Simulation summary

InCrAsO$_6$ [P4$_2$nm, #102] was studied in r2SCAN+U (remark: has imaginary modes; may be too low, without LO-TO splitting), where its highest phonon frequency equals 829 cm-1.
Within r2SCAN, Ta4Co2C [Fd-3m] is found to have a states at the Fermi level of 0.58 per eV per atom.
Sc$_2$HfRu$_3$Si$_3$ [Amm2, #38] was studied in r2SCAN, where its elastic constant (C11) equals 230 GPa, its elastic constant (C12) equals 127 GPa, its elastic constant (C13) equals 138 GPa, its elastic constant (C22) equals 337 GPa, its elastic constant (C23) equals 107 GPa and its elastic constant (C33) equals 339 GPa.
La$_4$BiSbN [Cmcm, #63] was studied in r2SCAN+rVV10, where its states at Fermi level with spin-orbit coupling equals 0.47 per eV per atom.
Within SevenNet-0 (machine-learned potential), Mg$_2$Sc$_6$CO [Fm$\bar{3}$m, #225] is found to have a lowest optical phonon at the zone centre (negative if imaginary) of 100.6 cm⁻¹.
Within r2SCAN, SrIn$_2$F$_8$ [C2/m, #12] is found to have an elastic constant (C46) of -11.9 GPa.
Within r2SCAN shifted to the HSE06 gap, Ba$_2$HfO$_4$ [Pbam, #55] is found to have an onset of direct absorption at 1 per μm of 4.78 eV, a computed onset above band gap of 0.37 eV, an onset of direct absorption at 10 per μm of 5.73 eV, a direct absorption at 589 nm of 0.00 per μm and an efficiency of an ideal solar cell 0.5 μm thick by direct absorption of 0.0 %.
Within r2SCAN + SOC, C$_6$H$_4$PbS$_2$ [P2$_1$/c, #14] is found to have a r2SCAN gap with the coupling of 1.11 eV.
Within r2SCAN+rVV10 with HSE06 band edges, the ZnS(111)B (F$\bar{4}$3m)/Si$_3$N$_4$(0001) (P6$_3$/m) interface, lattice match 2 is found to have a valence offset (film less substrate) of -0.570 eV and a conduction offset (film less substrate) of -2.96 eV.
Within r2SCAN+rVV10, CsPbCl$_3$(110) (Pm$\bar{3}$m) on top of CdS(110) (F$\bar{4}$3m) is found to have a work of separation of 0.42 J/m², a shortest distance across of 2.62 Å and an interface dipole of -0.77 eV.
Rb$_2$ReF$_7$ [C2/c, #15] was studied in r2SCAN, where its mean spins with what they induce (Re) equals 2 μB.
Within r2SCAN, ThNCl (thorium nitride chloride) [P4/nmm, #129] is found to have a highest phonon frequency of 674 cm-1, a highest longitudinal phonon frequency at gamma of 633 cm-1, a mean phonon frequency of 253 cm-1, a Debye temperature of the mean phonon frequency of 485 K, a widest phonon gap of 118 cm-1 and a zero point energy of 47.0 meV/atom.
The (100) surface of Pd5Ag2 [C2/c] (12.3 Å film) was studied in LDA (remark: doubtful: it includes the strain energy of another functional's geometry), where its surface energy equals 2.26 J/m2.
Au$_2$Ge$_2$Bi [I4/mmm, #139] was studied in r2SCAN, where its mean Bader charge (Au) equals -0.63 e, its mean Bader charge (Ge) equals 0.35 e and its mean Bader charge (Bi) equals 0.55 e.
Rb$_2$Pt(IO$_3$)$_6$ [R$\bar{3}$, #148] was studied in r2SCAN, where its field gradient Vzz (Rb) equals 3.61 ×10²¹ V/m², its field gradient's asymmetry (Rb) equals 0.00, its quadrupole coupling size (Rb) equals 11.7 MHz, its highest NQR line (Rb) equals 5.83 MHz, its field gradient Vzz (I) equals -54.7 ×10²¹ V/m² and its field gradient's asymmetry (I) equals 0.32.
C$_4$F$_6$ [R$\bar{3}$m, #166] (at 1.5 GPa) was studied in HSE06+D3, where its computed band gap equals 7.61 eV.
Within r2SCAN, RuPtNi3Al3 [Amm2] is found to have a volume of 12.5 Å³/atom.
Within HSE06, a neutral vacant O site ($\mathrm{Va_{O}}$) (site 3 of 4) in CaPbTi$_2$O$_6$ [Amm2, #38] (30-atom cell) is found to have a computed widest gap near the Fermi level of 2.024 eV and a computed gap between filled and empty levels of 1.641 eV.
When ScAg2 (I4/mmm) is measured, a = 3.519, c = 8.992 Å (MoSi2 type). Within BLYP, ScAg$_2$ [I4/mmm, #139] is found to have a lattice constant a of 3.647 Å and a lattice constant c of 9.044 Å.
Within r2SCAN, Zn2Al [C2/m] is found to have a formation energy of 0.04 eV/atom.
Within r2SCAN, ScNi$_2$B [P6$_2$22, #180] (remark: metallic, and in good metals electrons carry most of the heat) is found to have a bulk over shear modulus of 2.67, a longitudinal sound speed of 6.51 km/s, a transverse sound speed of 3.25 km/s, a mean sound speed of 3.65 km/s, a Debye temperature of 474 K and a minimum lattice thermal conductivity of 1.4 W/(m K).
Within HSE06, PdSeICl [P$\bar{1}$, #2] is found to have a computed band gap of 1.39 eV.
Within r2SCAN, ruthenium dissolved at low concentration in delta-niobium nitride (remark: it replaces Nb; with a chemical potential of -0.69 eV for the replaced atom) is found to have a heat of solution from its element of 2.78 eV.
Within r2SCAN, Y$_5$Pt$_2$Ge$_5$ [C2/m, #12] is found to have a plasma frequency of 2.60 eV, a rms Fermi velocity of 4.24 ×10⁵ m/s, a resistivity times mean free path of 32.9 ×10⁻¹⁶ Ω m², a lowest plasma frequency of 1.64 eV, a highest plasma frequency of 3.08 eV and a resistivity times mean free path along best axis of 23.8 ×10⁻¹⁶ Ω m².
Within r2SCAN, Sc3SbO7 [C2221] is found to have an electron density of states mass of 3.2 m_e, an effective density of conduction states at 300 K of 1.5e+20 per cm³, a distance to the next conduction band of 0.21 eV, a hole mass of 1.6 m_e, a hole density of states mass of 1.8 m_e and an effective density of valence states at 300 K of 6e+19 per cm³.
Diffusion of Zn-site In via Zn vacancies in ZnTe (zinc telluride) [F$\bar{4}$3m, #216] (zinc-blende, charge state -1) was studied in HSE06, where its migration barrier (in all three dimensions) equals 1.39 eV and its top of the highest hop in which the guest moves equals 1.23 eV.
A random mixed crystal of Ta$_{1.5}$Nb$_{1.5}$Sn [Pm$\bar{3}$n, #223] was studied in r2SCAN, where its formation energy equals -0.15 eV/atom.
AgCuHgSnS$_4$ [I$\bar{4}$, #82] was studied in r2SCAN + SOC (remark: The undoped crystal's own electrons and holes change the coefficient by 10 μV/K or more up to 10¹⁹ per cm³ at 300 K, up to 10²⁰ at 600 K and up to 10²⁰ at 900 K, and the second set's often at heavier doping and lower temperature too. Those values, of which some even have their sign reversed, hang on the gap, and on giving electrons and holes the same relaxation time. r2SCAN usually makes a gap too narrow. HSE06 gives these bands a gap of 0.72 eV), where its undoped Seebeck coefficient with scattering by density of states (300 K) equals -25 μV/K, its undoped Seebeck coefficient with scattering by density of states (600 K) equals -23 μV/K and its undoped Seebeck coefficient with scattering by density of states (900 K) equals -24 μV/K.
Sc-site Si ($\mathrm{Si_{Sc}}$) in O$_{0.6}$Sc$_{0.4}$ glass (mean over sites) was studied in r2SCAN (remark: the same calculation in HSE06 failed its lab check; a learned potential made the glass), where its transition level above valence band (+1/0) equals 4.00 eV, its transition level above valence band (0/-1) equals 3.79 eV and its transition level above valence band (+1/-1) equals 3.89 eV.
Fe2PtCu [Cmmm] was studied in r2SCAN, where its unscreened plasma energy of free electrons equals 6.31 eV, its least unscreened plasma energy over polarisations equals 6.23 eV, its plasmonic quality −ε1/ε2 at 633 nm equals 0.27, its sunlight absorbed by an opaque piece equals 36 %, its daylight through a 10 nm film equals 23 % and its width of hyperbolic range equals 0.00 eV.
Within SCAN+rVV10, La$_6$BiAsO$_{12}$ [R$\bar{3}$, #148] is found to have a volume of 17.1 Å³/atom.
Within LDA, Cu$_3$PS$_4$ (copper thiophosphate) [I$\bar{4}$2m, #121] is found to have a computed widest gap near the Fermi level of 1.062 eV and a computed gap between filled and empty levels of 1.062 eV.